Calculations on ThCr2Si2-type ScCo2Si2 with PET-OMAD-S (machine-learned potential) yield a VRH shear modulus G of 94.50 GPa, a Hill-averaged Young's modulus of 237.4 GPa, an elastic constant C11 of 261.7 GPa, an elastic constant C12 of 111.9 GPa, an elastic constant C13 of 107.2 GPa and an elastic constant C33 of 284.4 GPa.

Calculations on wurtzite indium nitride (+2.4% axial strain in the [11-20] direction) with PBEsol yield a VRH shear modulus G of 54.31 GPa, a Hill-averaged Young's modulus of 143.1 GPa, a strain-induced change in total energy of 3.892 meV/atom, an axial stress under uniaxial loading (tensile positive) of 3.537 GPa, an isotropic Poisson ratio (VRH) of 0.317 and a polycrystalline longitudinal sound velocity of 5.424 km/s.

Calculations on hafnium zirconium nitride (HfZrN2) (P4/mmm, #123) with PET-OMAD-S (machine-learned potential) yield a VRH shear modulus G of 145.6 GPa, a Hill-averaged Young's modulus of 366.9 GPa, a highest phonon frequency at q = 0 for the cell used in the calculation of 524.6 cm⁻¹, a ZrN–HfN mixing energy (Fm-3m endmembers as reference) of -0.834 meV/atom, an isotropic Poisson ratio (VRH) of 0.260 and a polycrystalline longitudinal sound velocity of 6.483 km/s.

Calculations on spinel cadmium aluminate with PET-OMat-S (machine-learned potential) yield a VRH shear modulus G of 72.38 GPa, a Hill-averaged Young's modulus of 191.4 GPa, an elastic constant C11 of 237.5 GPa, an elastic constant C12 of 150.2 GPa, an elastic constant C44 of 101.7 GPa and an isotropic Poisson ratio (VRH) of 0.322.